| Crystal | Space group | Functional | Net magnetic moment [μB/formula unit] |
|---|---|---|---|
| tetragonal CuBeSi | P4/nmm | r2SCAN | 0.00 |